First-principles data

1. OH2ICl [Cm]: r2SCAN+D4 volume of the conventional unit cell 206.3 Å³, number of atoms in the cell 10, volume per atom 20.63 Å³
2. K4Sm3TbTe8 [R-3m]: r2SCAN+rVV10 unit-cell volume (hexagonal axes) 1717 Å³, number of formula units Z 3
3. Ca2SnO4 [Pbam]: PBEsol volume of the unit cell 180.7 Å³, number of formula units Z 2
4. IrSbTe [P213]: SevenNet-0 (machine-learned potential) unit cell volume 273.7 Å³, number of atoms in the cell 12, volume per atom 22.81 Å³